Ni9La2Si (space group Cmmm) / r2SCAN / shear modulus of elasticity: 62.3 GPa / elastic modulus (E): 164 GPa / lateral contraction ratio ν: 0.32 / volumetric mass density: 8.24 g/cc / bulk modulus: 148 GPa / universal anisotropy index A^U: 0.21
CuLaBr4 (space group C2/c) / r2SCAN+rVV10 / energy above the convex hull: 46 meV atom⁻¹ / E_coh per atom: 3.99 eV/atom / volumetric mass density: 4.95 g/cc
MgCdSe2 (space group P-4m2), -3.6% biaxial strain in the (001) plane / r2SCAN / volume: 26.8 Å3/atom
FeV2Si (space group Ama2) / r2SCAN / net spin moment: 0.00 μB/atom